We ran HSE06+D3 on NbS₂F₂ (space group #2) and found that its unit cell volume (Z = 2) is 168.6 Å³.
When K2TaNbO6 (space group R3m) is calculated with HSE06, the unit cell volume (hexagonal axes, 30 atoms) is 384.3 Å³ and the volume per atom is 12.81 Å³.